{"compound": "GaPSeS3", "space_group": "No. 1", "system": "Se interstitial (Se(i)), under the most favorable growth conditions for the defect", "method": "r2SCAN with HSE06 band edges", "remark": "further charges may be stable", "formation energy with the Fermi level at midgap [eV]": 1.27}
{"compound": "InPS4", "space_group": "No. 20", "method": "r2SCAN+rVV10", "energy above the convex hull [meV per atom]": 37, "cohesive energy per atom [eV atom⁻¹]": 3.54, "crystal density [g/cm3]": 3.20, "experiment": "InPS4 (tetragonal, I-4): density = 3.177 g/cm³ (calculated from X-ray cell)"}
{"compound": "SrLaON", "space_group": "R3m", "method": "r2SCAN", "electron DOS effective mass [m₀]": 1.5, "Nc at 300 K [per cm³]": 4.6e+19, "gap to the next-higher conduction band [eV]": 2.49, "mh [m₀]": 3.4, "density of states effective mass of holes [m₀]": 12, "NV (300 K) [per cm³]": 1.1e+21}
{"compound": "MnLaBa2Te5", "space_group": "No. 36", "method": "r2SCAN+rVV10", "occupation n_5p per Ba atom": 6.0, "mean energy of the filled barium 5p states measured from the valence band edge [eV]": -12.95, "occupation n_5d per La atom": 1.9, "occupation n_4f per La atom": 0.2, "mean energy of the filled lanthanum 4f states measured from the valence band edge [eV]": -1.02, "occupation n_3d per Mn atom": 5.4}